DFT results

With r2SCAN+rVV10, we obtain for silicon lanthanum niobium aluminum oxide glass (La/(Si+La+Nb+Al) = 0.24, Nb/(Si+La+Nb+Al) = 0.19, Al/(Si+La+Nb+Al) = 0.14) (remark: a learned potential made the glass) a density of 4.00 g/cm³.
Calculations on Si$_{3}$N$_{4}$ (silicon nitride) in No. 31 with DFT (r2SCAN) yield a density of 3.22 g/cm³, an energy above competing phases of 131 meV/atom and a cohesive energy of 5.89 eV/atom. When Si3N4 (amorphous) is measured, the density is 3.1 g/cm³. When Si3N4 (hexagonal) is measured, the cohesive energy is 5.93 eV per atom (atomization energy from thermochemical data at 298 K).
With DFT (r2SCAN), we obtain for IrZn$_{4}$C$_{3}$ in No. 164 a density of 7.61 g/cm³, an energy above competing phases of 187 meV/atom, a cohesive energy of 4.45 eV/atom and a states at Fermi level of 0.18 per eV per atom.
Calculations on half-Heusler TiPdSn in No. 216 with DFT (r2SCAN) yield a density of 7.71 g/cm³, an energy above competing phases of -105 meV/atom and a cohesive energy of 4.63 eV/atom.
Calculations on InGeAsS in No. 186 with r2SCAN+rVV10 yield a density of 4.86 g/cm³ and a cohesive energy of 3.56 eV/atom.
With DFT (r2SCAN), we obtain for Ag3ScO3 in P63/mmc a density of 7.05 g/cm³, an energy above competing phases of 215 meV/atom, a cohesive energy of 4.30 eV/atom and a states at Fermi level of 0.04 per eV per atom.
With DFT (r2SCAN), we obtain for Zr-Pt-P glass (35 at.% Pt and 15 at.% P, balance Zr) (remark: a learned potential made the glass) a density of 10.372 g/cm³, a mean coordination of 11.485, a mean bond length of 2.975 Å and a formation energy of -1.047 eV/atom.
With DFT (r2SCAN), we obtain for K$_{2}$NaTiOF$_{5}$ in No. 79 a density of 3.02 g/cm³, an energy above competing phases of -5 meV/atom and a cohesive energy of 4.78 eV/atom.